KYO2 (R-3m) by r²SCAN -> highest phonon frequency ω_max 543 cm⁻¹, highest zone-center longitudinal optical phonon frequency 543 cm⁻¹, ⟨ωph⟩ 264 cm⁻¹, Debye temperature ΘD based on the mean phonon frequency ⟨ω⟩ 507 K, widest phononic band gap 0 cm⁻¹, vibrational zero-point energy 49.2 meV atom⁻¹